Simulation summary

Calculations on NdEr$_{3}$S$_{6}$ (P2$_{1}$/m) (T = 300 K) with r2SCAN meta-GGA yield a third- to second-order force ratio F$_{3}$/F$_{2}$ in percent at classical thermal displacements of 17, a percentage share of four-phonon interactions in the scattering of heat-conducting phonons of 4 and a percent of lattice heat conduction due to interband phonon tunneling of 6.
With r2SCAN+rVV10, we obtain for Ba$_{3}$NbAs$_{3}$O (Pnma) (T = 300 K) a third- to second-order force ratio F$_{3}$/F$_{2}$ in percent at classical thermal displacements of 18, a percentage share of four-phonon interactions in the scattering of heat-conducting phonons of 6 and a percent of lattice heat conduction due to interband phonon tunneling of 7.
With r2SCAN+rVV10, we obtain for NaHoSe$_{2}$ (R$\bar{3}$m) (T = 600 K) a third- to second-order force ratio F$_{3}$/F$_{2}$ in percent at classical thermal displacements of 29, a percentage share of four-phonon interactions in the scattering of heat-conducting phonons of 18 and a percent of lattice heat conduction due to interband phonon tunneling of 9.
With r2SCAN meta-GGA, we obtain for Al$_{5}$As$_{3}$S$_{3}$ (Pmm2) (T = 300 K) a third- to second-order force ratio F$_{3}$/F$_{2}$ in percent at classical thermal displacements of 17, a percentage share of four-phonon interactions in the scattering of heat-conducting phonons of 11 and a percent of lattice heat conduction due to interband phonon tunneling of 0.00.
With r2SCAN meta-GGA, we obtain for In$_{3}$S$_{4}$ (Fd$\bar{3}$m) (T = 300 K) a third- to second-order force ratio F$_{3}$/F$_{2}$ in percent at classical thermal displacements of 25, a percentage share of four-phonon interactions in the scattering of heat-conducting phonons of 5 and a percent of lattice heat conduction due to interband phonon tunneling of 31.
Calculations on Ca$_{2}$(Se$_{2}$O$_{5}$)(SeO$_{3}$) (P$\bar{1}$) (T = 300 K) with r2SCAN meta-GGA yield a third- to second-order force ratio F$_{3}$/F$_{2}$ in percent at classical thermal displacements of 16, a percentage share of four-phonon interactions in the scattering of heat-conducting phonons of 17 and a percent of lattice heat conduction due to interband phonon tunneling of 22.
With r2SCAN+U, we obtain for NiBaO₂ (Cmcm, #63) (at T = 600 K) a third- to second-order force ratio F$_{3}$/F$_{2}$ in percent at classical thermal displacements of 24, a percentage share of four-phonon interactions in the scattering of heat-conducting phonons of 21 and a percent of lattice heat conduction due to interband phonon tunneling of 9.
With r2SCAN meta-GGA, we obtain for half-Heusler TbNiSb (F-43m) (at 300 K) a third- to second-order force ratio F$_{3}$/F$_{2}$ in percent at classical thermal displacements of 14, a percentage share of four-phonon interactions in the scattering of heat-conducting phonons of 8 and a percent of lattice heat conduction due to interband phonon tunneling of 1.